Simulation summary

Calculations on TaW3Se8 (Imm2) with GFN1-xTB (tight binding) yield a unit cell volume of 444.6 Å³ and a number of atoms in the cell of 24.

Calculations on SmRu2B2 (Fddd) with r2SCAN yield a volume of the conventional unit cell (Z = 8) of 582.4 Å³.

With PBE, we obtain for MoGe (P213) a volume of the conventional unit cell of 124.6 Å³ and a number of atoms in the cell of 8.

Calculations on MoNi7 (P-6m2) with EAM (force field) yield a unit cell volume of 92.06 Å³, a number of atoms in the cell of 8 and a volume per atom of 11.51 Å³.